With r2SCAN+rVV10, we obtain for 1T-vanadium diselenide an interlayer sliding barrier of 2.56 meV Å⁻² and an interlayer sliding barrier (at the harder gap if there are two) of 2.56 meV Å⁻².
Calculations on LaRhPO (P4/nmm) with r2SCAN yield a calculated density of 6.86 g/cm^3.
With r2SCAN+U shifted to the HSE06 gap, we obtain for NiNb2O6 (nickel niobate) (P-1) a direct-transition absorption onset at α = 1 × 10⁴ cm⁻¹ of 4.32 eV, a calculated onset–gap separation (E_onset − E_gap) of 0.19 eV, a direct-transition absorption onset at α = 10 × 10⁴ cm⁻¹ of 4.97 eV, a direct absorption coefficient at 589 nm of 0.00 per μm and a maximum theoretical PV efficiency for a 0.5-micrometer-thick absorber (direct absorption only) of 0.0 %.
With HSE06, we obtain for Cu2 S4 Sr1 Ti1 (P2221) a calculated bandgap of 2.1 eV.
Calculations on a (1 0 0)-oriented rocksalt strontium sulphide surface with DD-RSH-CAM, as a correction to r2SCAN+rVV10 yield a surface ionization energy (IE) calculated with the DD-RSH-CAM hybrid functional of 5.65 eV and a surface EA (DD-RSH-CAM) of 1.51 eV.
Calculations on rocksalt aluminum nitride (under uniaxial strain of +1.5% in the [001] direction, other dimensions fixed) with MEAM (force field) yield a strain energy of 2.630 meV per atom and a uniaxial stress (tension positive) of 6.270 GPa.
Calculations on a (0 0 1)-oriented Ca1 Cu1 Te3 Y1 surface (P21/m) (outermost layer 2 Te, subsurface Y, from the bulk band edges) with r2SCAN+rVV10 yield an E_vac − E_CBM of 4.2 eV.
Calculations on a substitutional Ir impurity at the Co site (Ir_Co) in Al1 Co1 Si1 (F-43m) (site fraction 1/8) with SOGGA yield a N(E) within ~0.4 eV of EF of 0.611 states/eV per atom.